First-principles data

Within DFT-r2SCAN, CoGaRh<sub>2</sub> in P4/mmm, tetragonal is found to have a volume of 13 Å³ per atom.
Cl<sub>6</sub>CuPu in C2/m, monoclinic was studied in r2SCAN+rVV10, where its site moments (Cu) equals -0.58 μB and its site moments (Pu) equals 3.90 μB.
orthorhombic NbB(010) on top of monoclinic BiO<sub>2</sub>(001) was studied in r2SCAN+rVV10 with HSE06 band edges (remark: this method failed a lab check: a barrier's change between two metals on one substrate), where its electron barrier equals -0.06 eV and its hole barrier equals 2.37 eV.
A (11-22) slab of Ba<sub>3</sub>CrS<sub>5</sub> in P6<sub>3</sub>/mcm, hexagonal (outermost layer BaS<sub>2</sub>, subsurface 2 Ba) was studied in DFT-r2SCAN, where its outer atoms move out from slab middle (Ba) equals 0.05 Å and its outer atoms move out from slab middle (S) equals -0.34 Å.
In0.1875Ga0.8125As/In0.1875Al0.1875Ga0.625As on In0.1875Ga0.8125As(001) was studied in HSE06 with spin–orbit coupling, where its electron barrier from the first layer into the second equals 0.208 eV, its hole barrier from the first layer into the second equals 0.0970 eV, its calculated first layer's gap equals 0.981 eV and its calculated second layer's gap equals 1.29 eV.
SiGe3 in R3m (-3% biaxial strain in the (0001) plane) was studied in GFN1-xTB (tight binding), where its lowest optical phonon at the zone centre (negative if imaginary) equals 43.74 cm⁻¹.
A (1 0 -3) slab of Ca<sub>13</sub>Rh<sub>2</sub> in P-1, triclinic (outermost layer Ca (out of Ca<sub>13</sub>Rh<sub>2</sub>), subsurface Ca<sub>12</sub>Rh<sub>2</sub> (out of Ca<sub>13</sub>Rh<sub>2</sub>) and Ca<sub>13</sub>Rh<sub>2</sub>) was studied in DFT-r2SCAN, where its tensile surface stress averaged over directions equals 0.3 N/m.
Within DFT-r2SCAN, LiSi<sub>3</sub>Sr<sub>2</sub> in Fddd, orthorhombic is found to have a sunlight absorbed by an opaque piece of 61 %, a daylight through a 10 nm film of 38 %, a width of hyperbolic range of 0.00 eV and a mean interband ε2 from 800 to 2500 nm of 12.